- Mg2RuH6 (space group Fm-3m): DFT (PBEsol) volume of the unit cell (Z = 4) 284.5 Å³
- orthorhombic NaLaZr2O6 (space group Imm2): r2SCAN+rVV10 volume of the unit cell (Z = 2) 268.2 Å³
- MgAl2SeS3 (space group Cm): r2SCAN+D3(BJ)-ATM volume of the unit cell (Z = 2) 312.9 Å³, volume per atom 22.35 Å³
- trigonal MnRhAsBi (space group P3m1): PET-OMat-S (machine-learned potential) volume of the unit cell (4 atoms) 78.56 Å³
- monoclinic Mo2S3Se (space group Pm): SevenNet-l3i5+D3(BJ) (machine-learned potential) volume of the unit cell 107.4 Å³, number of formula units Z 1, volume per atom 17.90 Å³
- tetragonal LiMnVF6 (space group P42nm): DFT (PBE) volume of the unit cell (Z = 2) 216.9 Å³
- tetragonal ScIn3 (space group I4/mmm): DFT (r2SCAN) volume of the unit cell 364.6 Å³, number of atoms in the cell 16
- stage-1 RbC8: vdW-DF3-opt2 volume of the unit cell (Z = 8) 954.0 Å³
- orthorhombic Be2SbI (space group Pna21): DFT (r2SCAN) volume of the unit cell 386.9 Å³, number of formula units Z 4
- trigonal CaMg2P2 (space group P-3m1): DFT (r2SCAN) volume of the unit cell (5 atoms) 107.7 Å³
- orthorhombic Y2Ni2Ge (space group Immm): PET-OMat-S (machine-learned potential) volume of the unit cell (10 atoms) 184.1 Å³, volume per atom 18.41 Å³
- LiNCO (space group Cm): MACE-MPA-0+D3(BJ) (machine-learned potential) volume of the unit cell 91.90 Å³, number of formula units Z 2
- orthorhombic WAlSe3S (space group Amm2): DFT (PBEsol) volume of the unit cell (12 atoms) 253.0 Å³
- Pd3Cu2Zn (space group P-3m1): DFT (PBEsol) volume of the unit cell (6 atoms) 79.08 Å³
- monoclinic VMoO5 (space group C2/m): r2SCAN+U volume of the unit cell 368.8 Å³, number of formula units Z 4, volume per atom 13.17 Å³
- monoclinic NbMoO4 (space group P21): DFT (r2SCAN) volume of the unit cell 137.0 Å³, number of atoms in the cell 12
- Ga3AlN4 (space group P3m1): hybrid DFT (HSE06) volume of the unit cell 88.96 Å³, number of formula units Z 1
- orthorhombic Mg2ScTaO6 (space group Pmm2): SCAN volume of the unit cell 134.9 Å³, number of atoms in the cell 10
- triclinic La4Te2SeS5 (space group P1): DFT (PBEsol) volume of the unit cell 296.6 Å³, number of formula units Z 1, volume per atom 24.71 Å³
- monoclinic Li2In2SiS6 (space group Cc): PBE0 volume of the unit cell (Z = 4) 986.0 Å³
- trigonal Ga2B4N3P3 (space group P3m1): hybrid DFT (HSE06) volume of the unit cell (Z = 1) 132.6 Å³
- monoclinic LiRa2AlS4 (space group P21/m): r2SCAN+rVV10 volume of the unit cell (16 atoms) 415.2 Å³
- tetragonal CaLi2InS4 (space group I-42m): vdW-DF-cx (remark: doubtful: it relaxed to a cell whose proportions differ from the given one's by over 8%) volume of the unit cell 327.3 Å³, number of formula units Z 2
- monoclinic Cd2Si2AsSb3 (space group C2): r2SCAN+rVV10 volume of the unit cell (16 atoms) 452.0 Å³, volume per atom 28.25 Å³